DFT results

We ran PET-OMAD-S (machine-learned potential) on tetragonal PtAu (No. 123) and found that its volume of the conventional unit cell is 31.76 Å³ and its number of formula units Z is 1. We ran r²SCAN on triclinic Tl3Ta24S16 (No. 2) and found that its unit cell volume is 849.2 Å³, its number of formula units Z is 1 and its volume per atom is 19.75 Å³. We ran r2SCAN+rVV10 on tetragonal Be5SiP2 (No. 119) and found that its volume of the unit cell (Z = 2) is 205.1 Å³ and its volume per atom is 12.82 Å³. When rhombohedral Mg2TiHfO6 (No. 146) is calculated with LDA, the cell volume V (hexagonal axes) is 314.1 Å³ and the number of formula units Z is 3. When HgZnTe2 (P3m1) is calculated with MACE-MPA-0 (machine-learned potential), the cell volume (4 atoms) is 133.0 Å³. We ran LDA on Pt2S2SeTe (P3m1) (remark: doubtful: it relaxed to a cell whose proportions differ from the given one's by over 8%) and found that its volume of the conventional unit cell is 114.6 Å³ and its number of formula units Z is 1. We ran r²SCAN on FeCoSn4 (I422) and found that its conventional cell volume (Z = 2) is 228.5 Å³ and its volume per atom is 19.04 Å³. When rhombohedral MgHgTeSe (No. 160) is calculated with r2SCAN+rVV10, the unit cell volume (hexagonal axes) is 365.8 Å³ and the number of formula units Z is 3.